DFT results

Formula, Space group, Theory, Absorption cross section per unit volume of a small sphere in water from 400 to 700 nm [μm²/μm³], Absorption cross section per unit volume of a small sphere in water from 700 to 1350 nm [μm²/μm³]
Ti4AgIn, No. 65, r2SCAN, 14, 3.9
La3CoGa, C2/m, r2SCAN, 14, 4.8
ZrCu7Al5, No. 44, r2SCAN, 15, 4.7
LaPd9Cu3, No. 12, r2SCAN, 15, 5.2
Pd2Ge, No. 62, r2SCAN, 16, 5.2
Fe3SnGe2, No. 191, r2SCAN, 14, 5.0
La2In3Sn3, Pmmm, r2SCAN, 15, 3.2
Hf10Ge7, P-31m, r2SCAN, 13, 6.1
V6CoPt, Pm-3, r2SCAN, 10, 2.5
La3Ni2Rh2Ge4, No. 71, r2SCAN, 19, 6.7
MgTaNi4, F-43m, r2SCAN, 12, 4.0
Sr5Pd2Au, No. 140, r2SCAN, 36, 7.5
La3In4Al2, No. 12, r2SCAN, 16, 4.3
TaRhPtCu, No. 119, r2SCAN, 9.4, 4.5
CaPt6Al12, No. 166, r2SCAN, 10, 3.3
Y2Rh2Ag, No. 127, r2SCAN, 15, 4.3
Mg4RhGa, No. 140, r2SCAN, 21, 4.2
SrAg3Ga3, R-3m, r2SCAN, 14, 3.5
RhPt5Zn4, No. 123, r2SCAN, 17, 4.5
Hf2TaBi, No. 123, r2SCAN, 12, 4.3
PdCuAu2, P4/mmm, r2SCAN, 20, 5.7
hcp Eu, P63/mmc, r2SCAN, 27, 7.0
Sc2CuIn, P4/mmm, r2SCAN, 17, 6.6
Cu8Ga2Si, No. 12, r2SCAN, 21, 2.7